Fe2CoNi (Pmmm) by DFT (PBEsol) → volume of the conventional unit cell (4 atoms) 43.26 Å³
Zr2AuAg (P4/mmm) by DFT (LDA) → unit cell volume (4 atoms) 73.71 Å³, volume per atom 18.43 Å³
2H-copper scandium oxide (P6_3/mmc) by DFT (r2SCAN) → volume of the unit cell (Z = 2) 101.7 Å³
CSi3 (Cm) by HISS → volume of the conventional unit cell 229.1 Å³, number of atoms in the cell 16, volume per atom 14.32 Å³
WRhPtNi (I-4m2) by MACE-MPA-0 (machine-learned potential) → volume of the unit cell (8 atoms) 113.0 Å³, volume per atom 14.13 Å³
Li6ZnCl8 (Fm-3m) by DFT (LDA) → cell volume 980.9 Å³, number of formula units Z 4
AgPtAu (C2/c) by DFT (PBEsol) → unit cell volume 193.5 Å³, number of atoms in the cell 12
vacancy-ordered double perovskite Rb2WCl6 by SevenNet-l3i5 (machine-learned potential) → conventional cell volume (36 atoms) 1085 Å³
PON (I212121) by DFT (PBE) → unit cell volume (Z = 4) 155.9 Å³
SrPtSb (P-6m2) by DFT (PBEsol) → unit cell volume (3 atoms) 78.35 Å³
cubic tungstic oxide by PET-OMat-S (machine-learned potential) → cell volume V 57.38 Å³, number of atoms in the cell 4
RaAsS3 (P2_1/c) by r2SCAN+rVV10 → unit cell volume (Z = 4) 567.0 Å³
FePtPdNi (P2/m) by DFT (PBEsol) → volume of the conventional unit cell (Z = 1) 52.53 Å³
Ta6C2N (P312) by DFT (PBE) → unit-cell volume (9 atoms) 123.9 Å³
VMoN2 (P312) by DFT (PBEsol) → volume of the conventional unit cell (Z = 3) 109.4 Å³
dicalcium plumbide (Fm-3m) by WC → cell volume (12 atoms) 426.3 Å³
Fe2Al2Si3 (Fmm2) by DFT (r2SCAN) → unit cell volume 725.8 Å³, number of formula units Z 8
nickel germanate (Fd-3m) by PET-OMat-S (machine-learned potential) → volume of the conventional unit cell (Z = 8) 575.0 Å³
CrB-type tantalum monoboride by DFT (PBEsol) → unit cell volume (8 atoms) 88.80 Å³
RuPd3Si2Ge2 (Pm) by optPBE-vdW → unit cell volume 124.9 Å³, number of atoms in the cell 8
Zn5InTe (P4/mmm) by DFT (r2SCAN) → cell volume V 136.2 Å³, number of formula units Z 1, volume per atom 19.46 Å³
MgCdZn2O4 (Pm) by DFT (PBE) → unit cell volume (8 atoms) 107.3 Å³
Mg4Cd4Se3S5 (P-4m2) by LAK → unit-cell volume 413.0 Å³, number of atoms in the cell 16, volume per atom 25.81 Å³
MgLa2SiO6 (P4/mmm) by SevenNet-l3i5 (machine-learned potential) → cell volume (Z = 1) 113.2 Å³